First-principles data

crystal, space group, method, result
tetragonal Ga₂PdNiSr, I-4m2, r2SCAN, cell volume V 192.1 Å³; number of formula units Z 2
monoclinic Bi₂Sn₂Ni₃, C2/m, r2SCAN, cell volume V 270.4 Å³; number of formula units Z 2
Hf3Ta2WN6, P3m1, SevenNet-l3i5 (machine-learned potential), cell volume V 133.7 Å³; number of formula units Z 1
orthorhombic ZnPd₂Cr, Fmmm, PBEsol, cell volume V 223.1 Å³; number of atoms in the cell 16
monoclinic LaCN₂I, P2₁/m, LDA, cell volume V (10 atoms) 176.5 Å³; volume per atom 17.65 Å³
Au3Cu, P63/mmc, rMS-RPBEl, cell volume V 126.5 Å³; number of atoms in the cell 8
orthorhombic CuAgIr₄, Amm2, r2SCAN, cell volume V (12 atoms) 171.5 Å³
cubic AlY₃, Pm-3m, LDA, cell volume V 100.8 Å³; number of formula units Z 1; volume per atom 25.19 Å³
ScAu2Al, Fm-3m, r2SCAN, cell volume V (Z = 4) 281.0 Å³; volume per atom 17.56 Å³
monoclinic LiO (lithium peroxide), C2/m, WC, cell volume V (8 atoms) 72.54 Å³
rhombohedral CuCo₃NbTa, R3m, SevenNet-l3i5 (machine-learned potential), cell volume V (hexagonal axes) 235.1 Å³; number of formula units Z 3
orthorhombic Al₂Ga₄P₅As, Pmm2, MACE-MPA-0+D3(BJ) (machine-learned potential), cell volume V 247.7 Å³; number of atoms in the cell 12
InNaO, P4/mmm, PBE, cell volume V (Z = 1) 52.68 Å³; volume per atom 17.56 Å³
trigonal AlCrTiC, P-3m1, r2SCAN, cell volume V 100.0 Å³; number of atoms in the cell 8
cubic Pb₃SnF₈, Pm-3m, PBEsol, cell volume V 202.1 Å³; number of formula units Z 1; volume per atom 16.84 Å³
monoclinic NiPd₂Co, P2/m, PBEsol, cell volume V (Z = 1) 50.91 Å³; volume per atom 12.73 Å³
monoclinic Al₅IrTi₂, C2/m, PBEsol, cell volume V (Z = 2) 242.9 Å³
tetragonal ScY₂Mg₃, P4/mmm, MACE-MPA-0 (machine-learned potential), cell volume V 157.0 Å³; number of formula units Z 1
orthorhombic AgPS₃, Immm, r2SCAN, cell volume V (Z = 4) 489.3 Å³
orthorhombic Sb₂Te₃ (antimony(III) telluride), Pnma, HSE06+D3, cell volume V 610.8 Å³; number of atoms in the cell 20
LaMgAl2, I41/amd, r2SCAN, cell volume V 792.6 Å³; number of formula units Z 8
triclinic C₇H₅ON, P-1, r²SCAN+rVV10, cell volume V 286.4 Å³; number of formula units Z 2